Simulation summary

We ran r2SCAN meta-GGA on orthorhombic Fe₁₃Ga₃ (space group Amm2) and found that its E_form is -0.08 eV/atom.
When monoclinic Cu₃InTiSe₄ (space group P2₁/m) is calculated with r2SCAN meta-GGA, the E_form is -0.57 eV/atom.
When CrTeBr (space group C2/m) is calculated with rVV10, the E_form is -0.55 eV/atom.
When trigonal VPtS₃Te (space group P3m1) is calculated with rVV10, the E_form is -0.54 eV/atom.
When Ti6MoAl3 (space group P21/m) is calculated with r2SCAN meta-GGA, the E_form is -0.32 eV/atom.
Experiment gives Sb2S3 (Pnma) a formation enthalpy of -0.2939 eV/atom (298 K). We ran r2SCAN+rVV10, corrected for spin-orbit coupling on stibnite antimony trisulfide (space group Pnma) and found that its E_form is -0.31 eV/atom.
We ran r2SCAN+rVV10 on orthorhombic Ho₂YbSe₄ (space group Pnma) and found that its E_form is -2.23 eV/atom.
We ran r2SCAN meta-GGA on monoclinic Y₂AgP₂O (space group C2/m) and found that its E_form is -1.82 eV/atom.
We ran r2SCAN meta-GGA on orthorhombic NiPt₁₄Sb (space group Cmmm) and found that its E_form is -0.06 eV/atom.
When Al2B3P5 (space group Imm2) is calculated with SCAN (remark: doubtful: it includes the strain energy of another functional's geometry), the E_form is -0.40 eV/atom.
We ran r2SCAN meta-GGA on a chemically disordered alloy of LuAg₃Au (space group I4/m) and found that its E_form is -0.34 eV/atom.
We ran r2SCAN+U+rVV10 on rhombohedral Na₂LiVBr₆ (space group R3) and found that its E_form is -1.45 eV/atom.
When Ni2SnAs (space group Pbcm) is calculated with r2SCAN+rVV10, the E_form is -0.30 eV/atom.
We ran r2SCAN meta-GGA on MgCdZn2O4 (space group I-42m) and found that its E_form is -1.83 eV/atom.
When rhombohedral Bi₃ScS₆ (space group R-3) is calculated with r2SCAN+rVV10, the E_form is -0.83 eV/atom.
We ran r2SCANh on trigonal Ge₃Te₂Se (space group P3m1) and found that its E_form is -0.05 eV/atom.
When triclinic Ge₄As₃PSe₄ (space group P1) is calculated with r2SCAN meta-GGA (remark: doubtful: it includes the strain energy of another functional's geometry), the E_form is -0.14 eV/atom.
When cubic NbNiGa (space group F-43m) is calculated with r2SCAN meta-GGA, the E_form is -0.44 eV/atom.
We ran WC on monoclinic InB₃P₄ (space group Cm) (remark: doubtful: it includes the strain energy of another functional's geometry) and found that its E_form is 0.12 eV/atom.
When rhombohedral In₃Al₂AsSb₄ (space group R3m) is calculated with DFT-LDA (remark: doubtful: it includes the strain energy of another functional's geometry), the E_form is -0.12 eV/atom.
We ran r2SCAN meta-GGA on rhombohedral Zr₄Ti₄Re (space group R3) and found that its E_form is -0.05 eV/atom.
When hexagonal AgTaS₂ (space group P6₃/mmc) is calculated with r2SCAN meta-GGA, the E_form is -0.90 eV/atom.
When orthorhombic Ca₂AgGa (space group Amm2) is calculated with r2SCAN meta-GGA, the E_form is -0.38 eV/atom.
When orthorhombic TaCoRuAl₅ (space group Pmm2) is calculated with MACE-MPA-0 (machine-learned potential) (remark: doubtful: it relaxed to a cell whose proportions differ from the given one's by over 8%), the E_form is -0.34 eV/atom.